Calculated properties

r2SCAN+rVV10 run on Sc4AsS3 (space group I4/mmm) finished: bulk modulus = 104 GPa
r2SCAN+rVV10 run on Cs2OsCl2F4 (space group Fmmm) finished: electron density of states mass = 15 m_e, effective density of conduction states at 300 K = 1.5e+21 per cm³, distance to the next conduction band of its spin = 0.30 eV, hole mass = 5.1 m_e, hole density of states mass = 5.5 m_e, effective density of valence states at 300 K = 3.2e+20 per cm³
HSE06 with r2SCAN's spin-orbit shift run on ZrSe2 on PtS2 finished: computed lower sheet's gap = 2.621 eV, computed upper sheet's gap = 1.075 eV
DFT (r2SCAN) run on CaY2Al9 (space group R-3m) finished: elastic constant (C11) = 138 GPa, elastic constant (C12) = 40.8 GPa, elastic constant (C13) = 45.5 GPa, elastic constant (C33) = 152 GPa, elastic constant (C44) = 25.2 GPa, elastic constant (C14) = -11.5 GPa